formula  space group  method  isochoric specific heat at 298 K [J/(g K)]
monoclinic CaFeF4  C2/c, No. 15  r2SCAN+U  0.757